Simulation summary

LiTi2 (space group I4/mmm) | r²SCAN | minimum optical phonon frequency ω_min at the Γ point (imaginary modes negative) 143.3 cm^-1